Simulation summary

- K2ThAs2O8 [P2_1/c]: DFT-r2SCAN elastic constant C11 81.0 GPa, elastic constant C12 39.5 GPa, elastic constant C13 22.5 GPa, elastic constant C22 124 GPa, elastic constant C23 20.1 GPa, elastic constant C33 86.8 GPa
- VLi5O5 [C2/m]: vdW-DF2 E_f -2.5 eV per atom
- Ga8As7P [F-43m]: DFT-r2SCAN shear modulus G 48.9 GPa, tensile modulus 120 GPa, Poisson's ratio ν 0.23, density 5.15 g/cm^3, bulk modulus 74.2 GPa, Ranganathan–Ostoja-Starzewski anisotropy index 0.42
- AlN [P3m1]: a fit to the RPA's screening (on r2SCAN's bands) inverse screening length 1.38 Å⁻¹